Calculated properties

r2SCAN+rVV10 predicts that a two-dimensional (2D) nanosheet of SrPb2O2Cl2 (space group C2/m, no. 12) (2L) has a cleavage energy of 0.3 J/m². r2SCAN+D3(BJ) predicts that a sheet of WSTe (space group Pmma) (2 layers) has a cleavage energy of 0.5 J/m².